{"formula": "Hf8C3N3S2", "sg": "P-3m1", "xc": "r²SCAN", "Hf 5d PDOS per atom integrated over occupied states": 2.6, "Hf 5d-band center vs. EF (occupied states) [eV]": -4.24, "C 2p PDOS per atom integrated over occupied states": 3.3, "C 2p-band center vs. EF (occupied states) [eV]": -3.86, "N 2p PDOS per atom integrated over occupied states": 4.1, "N 2p-band center vs. EF (occupied states) [eV]": -5.98}
{"formula": "Mg7Au2Ga", "sg": "P3m1", "xc": "r²SCAN", "remark": "metallic, and in good metals electrons carry most of the heat", "K/G": 2.40, "speed of sound (longitudinal) [km/s]": 4.17, "S-wave velocity VS [km/s]": 2.16, "Debye velocity [km/s]": 2.42, "θ_Debye [K]": 262, "minimum lattice thermal conductivity [W m⁻¹ K⁻¹]": 0.63}